Simulation summary

## Zn2Cr5(PO4)6 (P-1)
r2SCAN+U results
net magnetization: 0.0 μB per atom

## rock-salt NiO
rev-vdW-DF2+SOC results
remark: doubtful
net magnetization: 0.7 μB per atom

## β-Mg3As2 (P-3m1)
r2SCAN+rVV10 results
net magnetization: 0.0 μB per atom

## NbThSi$_3$ (P6$_3$/mmc, hexagonal)
DFT-r2SCAN results
net magnetization: 0.0 μB per atom

## ScCr2S4 (Imma)
DFT-r2SCAN results
net magnetization: 1.0 μB per atom

## Be$_2$Sc (Fd$\bar{3}$m, cubic)
DFT-r2SCAN results
net magnetization: 0.0 μB per atom

## U$_2$SrS$_6$ (P$\bar{3}$1m, trigonal)
r2SCAN+rVV10 results
net magnetization: 0.0 μB per atom

## Ag3CrF8 (C222)
r2SCAN+U results
net magnetization: 0.0 μB per atom

## Hf$_4$Y$_2$BaTe$_{12}$ (C2/m, monoclinic)
DFT-r2SCAN results
net magnetization: 0.0 μB per atom

## Cr$_3$B$_4$ (Immm, orthorhombic)
SCAN results
remark: in its own antiferromagnetic order
net magnetization: 0.0 μB per atom

## Co$_3$Fe (P4/mmm, tetragonal)
DFT-PBEsol results
remark: not the ground state
net magnetization: 0.9 μB per atom

## CuNbO$_5$C (P2$_1$, monoclinic)
r2SCAN+rVV10 results
net magnetization: 0.0 μB per atom

## CuPt$_4$Pd$_7$ (P$\bar{3}$m1, trigonal)
DFT-r2SCAN results
net magnetization: 0.2 μB per atom

## Mn8AlSi7N16 (P-4)
DFT-r2SCAN results
net magnetization: 0.0 μB per atom

## UTl$_3$Se$_4$ (P2/c, monoclinic)
r2SCAN+rVV10 results
net magnetization: 0.0 μB per atom

## Mn$_2$SrP$_2$ (P$\bar{3}$m1, trigonal), fixed CaMn$_2$P$_2$ cell
MVS results
net magnetization: 1.0 μB per atom

## SnTi$_2$O$_6$ (P$\bar{3}$1m, trigonal)
DFT-HSE06 results
net magnetization: 0.0 μB per atom

## Pu$_3$AcK$_4$O$_{12}$ (C2/m, monoclinic)
r2SCAN+U results
net magnetization: 0.3 μB per atom

## SnZn$_2$SiN$_4$ (Pc, monoclinic)
r2SCAN+rVV10 results
net magnetization: 0.0 μB per atom

## RhPd8 (I4/mmm)
DFT-r2SCAN results
net magnetization: 0.5 μB per atom

## OsNaRbF$_6$ (P312, trigonal)
DFT-r2SCAN results
net magnetization: 0.2 μB per atom

## Ag2Mg2SiO5 (C2)
DFT-r2SCAN results
net magnetization: 0.0 μB per atom

## CoPd3 (Pmm2)
DFT-r2SCAN results
net magnetization: 0.8 μB per atom
lab value: CoPd3 (phase not stated): saturation moment per atom 0.85 μB (extrapolated to 0 K and infinite field, magnetic induction)

## NiFe$_4$Mn$_5$ (P4/mmm, tetragonal)
WC results
net magnetization: 1.6 μB per atom